Calculated properties

[r2SCAN meta-GGA] Bi2TmO4I (P4/mmm): single-crystal elastic constant C11 = 173 GPa, single-crystal elastic constant C12 = 86.4 GPa, single-crystal elastic constant C13 = 34.1 GPa, single-crystal elastic constant C33 = 87.6 GPa, single-crystal elastic constant C44 = 29.2 GPa, single-crystal elastic constant C66 = 86.7 GPa
[r2SCAN+rVV10] HgCs2I (Cmcm): absorptive part of the interband relative permittivity at 3 eV = 0.60, absorptive part of the interband relative permittivity at 5 eV = 1.7
[r2SCAN with spin–orbit coupling] CuPt-type In0.5Ga0.5As (remark: The undoped crystal's own electrons and holes change the coefficient by 10 μV/K or more up to 10¹⁸ per cm³ at 300 K, up to 10¹⁹ at 600 K and up to 10¹⁹ at 900 K, and the second set's often at heavier doping and lower temperature too. Those values, of which some even have their sign reversed, hang on the gap, and on giving electrons and holes the same relaxation time. r2SCAN usually makes a gap too narrow. HSE06 gives these bands a gap of 0.38 eV): number density of carriers of each sign without doping at 300 K = 1.2e+17 per cm³, number density of carriers of each sign without doping at 600 K = 1.1e+18 per cm³, number density of carriers of each sign without doping at 900 K = 3.7e+18 per cm³
[r2SCAN with HSE06 band edges] TiSr2O3F2 (P4/nmm), Sr vacancy (V(Sr)), crystallographic site 2c, frac. coords. [0.25, 0.25, 0.4] (remark: further charges may be stable): charge-state transition level (-/2-) referenced to the VBM = 1.06 eV, charge-state transition level (-/2-) under the CBM = 2.90 eV
[r2SCAN+rVV10] Mg3O2(SeO3) (P-1): mass density = 3.86 g/cm3, energy relative to the most stable decomposition products = 108 meV/atom, E_coh per atom = 4.74 eV atom⁻¹
[r2SCAN+U] Fe(SeO4)F (C2/c): cell volume per atom = 13 A^3/atom
[r2SCAN+rVV10] C20H22CuN4O8 (P-1): magnetization M = 0.0 μ_B/atom
[r2SCAN+D4] Ir2AlGaTe8 (P2/m): calculated band gap = 0.0 eV
[r2SCAN+D3(BJ)] CdBr2 (R-3m), 2D slab, N = 3 layers: cleavage energy = 0.2 J m-2
[the Bethe-Salpeter equation for an X-ray absorption spectrum (on r2SCAN's bands)] RuO4 (P-43n) (remark: at one of O's 2 sites): σ_abs at the first O K-edge XAS peak (BSE) = 3.95 Mb
[r2SCAN+rVV10] La5P4F (I4): shear modulus μ = 40.7 GPa, Young's modulus of elasticity = 101 GPa, Poisson ratio (ν) = 0.24, mass density = 5.31 g/cm3, bulk modulus = 64.6 GPa, universal anisotropic index = 0.92
[r2SCAN meta-GGA] CaZrTeO6 (P-31c), (10-12) surface, ending in O over O, O and O: surface formation energy = 1.0 J m-2